{"compound": "magnesium lanthanum nitride MgLa2N2", "space_group": "I4/mmm", "method": "optB86b-vdW", "conventional cell volume [Å³]": 191.8, "number of atoms in the cell": 10, "volume per atom [Å³]": 19.18}
{"compound": "tantalum arsenide TaAs", "space_group": "I41md", "method": "GGA-PBE", "conventional cell volume [Å³]": 140.9, "number of formula units Z": 4, "volume per atom [Å³]": 17.62}
{"compound": "lanthanum zinc nitride La3ZnN", "space_group": "P4/mmm", "method": "SCAN+rVV10", "conventional cell volume [Å³]": 120.2, "number of formula units Z": 1}
{"compound": "scandium aluminum nitride ScAlN2", "space_group": "R-3m", "method": "CHGNet 0.3.0+D3(BJ) (machine-learned potential)", "conventional cell volume (hexagonal axes) [Å³]": 115.2, "number of formula units Z": 3}
{"compound": "Fe3Ir", "space_group": "I4/mmm", "method": "r²SCAN", "conventional cell volume (8 atoms) [Å³]": 103.1}
{"compound": "YTeCl", "space_group": "Pmmn", "method": "r²SCAN+D4", "conventional cell volume (Z = 2) [Å³]": 200.3}
{"compound": "beryllium cadmium sulfide BeCd3S4", "space_group": "I-42m", "method": "HSE", "conventional cell volume (Z = 2) [Å³]": 353.1, "volume per atom [Å³]": 22.07}
{"compound": "La2AsBi", "space_group": "Fd-3m", "method": "r²SCAN", "conventional cell volume (64 atoms) [Å³]": 2119}
{"compound": "TiCu3 intermetallic", "space_group": "Fm-3m", "method": "EAM (force field)", "conventional cell volume (Z = 4) [Å³]": 219.0}
{"compound": "BaCaAg2Te2F2", "space_group": "P4mm", "method": "PET-OMat-S (machine-learned potential)", "conventional cell volume [Å³]": 188.7, "number of formula units Z": 1, "volume per atom [Å³]": 23.59}
{"compound": "In5As4Sb", "space_group": "I-4", "method": "GFN1-xTB (tight binding)", "conventional cell volume [Å³]": 585.6, "number of formula units Z": 2}
{"compound": "thallium mercury selenide Tl2Hg3Se4", "space_group": "C222", "method": "r²SCAN+rVV10", "conventional cell volume (Z = 2) [Å³]": 505.4, "volume per atom [Å³]": 28.08}
{"compound": "In2AlGa3P6", "space_group": "P1", "method": "SCAN+rVV10", "conventional cell volume [Å³]": 260.8, "number of atoms in the cell": 12}
{"compound": "SnGe2Si2", "space_group": "C2/m", "method": "MACE-MPA-0 (machine-learned potential)", "conventional cell volume [Å³]": 484.0, "number of formula units Z": 4}
{"compound": "Ge7N8", "space_group": "Cm", "method": "r²SCAN+rVV10", "conventional cell volume (Z = 2) [Å³]": 402.6}
{"compound": "Pb2H2O2ClBr", "space_group": "P3m1", "method": "r²SCAN", "conventional cell volume [Å³]": 156.3, "number of atoms in the cell": 8, "volume per atom [Å³]": 19.53}
{"compound": "CsThAu4", "space_group": "P6/mmm", "method": "r²SCAN", "conventional cell volume (Z = 2) [Å³]": 343.9}
{"compound": "Na5SbO5", "space_group": "C2/m", "method": "r²SCAN", "conventional cell volume (Z = 2) [Å³]": 284.9, "volume per atom [Å³]": 12.95}
{"compound": "Co3Au", "space_group": "Pmmn", "method": "r²SCAN", "conventional cell volume (8 atoms) [Å³]": 100.4, "volume per atom [Å³]": 12.55}
{"compound": "TiAl3-type TaPd3", "method": "GGA-PBE", "conventional cell volume (8 atoms) [Å³]": 124.3}
{"compound": "strontium ruthenium oxide Sr2RuO5", "space_group": "C2/c", "method": "r²SCAN", "conventional cell volume (64 atoms) [Å³]": 845.4}
{"compound": "Cs2SI2Cl2Br2", "space_group": "Fmmm", "method": "GGA-PBEsol", "conventional cell volume (Z = 4) [Å³]": 1203, "volume per atom [Å³]": 33.42}
{"compound": "4H-Si", "method": "LDA", "conventional cell volume [Å³]": 156.4, "number of atoms in the cell": 8, "volume per atom [Å³]": 19.54}
{"compound": "Al3Ni intermetallic", "space_group": "Pm-3m", "method": "GGA-PBE", "conventional cell volume (4 atoms) [Å³]": 56.83}
{"compound": "scandium magnesium silicide Sc2MgSi2", "space_group": "P4/mbm", "method": "MACE-MPA-0 (machine-learned potential)", "conventional cell volume [Å³]": 186.8, "number of atoms in the cell": 10, "volume per atom [Å³]": 18.68}
{"compound": "CuAl2-type Ta2Ni", "method": "r²SCAN", "conventional cell volume [Å³]": 185.4, "number of atoms in the cell": 12}
{"compound": "strontium calcium lithium nitride SrCa2LiN", "space_group": "P4/mmm", "method": "PET-OMAD-S (machine-learned potential)", "conventional cell volume (5 atoms) [Å³]": 128.6}
{"compound": "ordered Hg0.5Cd0.5Te", "space_group": "Fdd2", "method": "Stillinger-Weber (force field)", "conventional cell volume (32 atoms) [Å³]": 1083, "volume per atom [Å³]": 33.84}
{"compound": "Y4S5O", "space_group": "P21212", "method": "GGA-PBEsol", "conventional cell volume [Å³]": 433.1, "number of formula units Z": 2}
{"compound": "CrWN2", "space_group": "Pmm2", "method": "r²SCAN", "remark": "doubtful", "conventional cell volume [Å³]": 36.85, "number of formula units Z": 1}
{"compound": "rocksalt SnS", "space_group": "Fm-3m", "method": "r²SCAN", "conventional cell volume (Z = 4) [Å³]": 195.5, "volume per atom [Å³]": 24.44}
{"compound": "BaSrLaBiO6", "space_group": "Pc", "method": "HSE", "conventional cell volume (20 atoms) [Å³]": 326.6}